Simulation summary

We ran DFT (r2SCAN) on Zn2GeAs4 (Pnma) and found that its occupied As 4s band centre relative to the VBM is -11.00 eV, its As 4p electron count per atom (filled states) is 3.8 and its occupied As 4p band centre relative to the VBM is -3.35 eV. When Na₂HgIn₂Cl₆ (No. 12) is calculated with r²SCAN+rVV10, the occupied Cl 3p band centre relative to the VBM is -2.41 eV. When Ba₄PbS₅ (No. 79) is calculated with r²SCAN+rVV10, the occupied S 3p band centre relative to the VBM is -1.07 eV. When KTlPbS₂ (No. 12) is calculated with r²SCAN+rVV10, the occupied Pb 6s band centre relative to the VBM is -7.29 eV, the Pb 6p electron count per atom (filled states) is 1.7, the S 3p electron count per atom (filled states) is 4.8 and the occupied S 3p band centre relative to the VBM is -1.85 eV.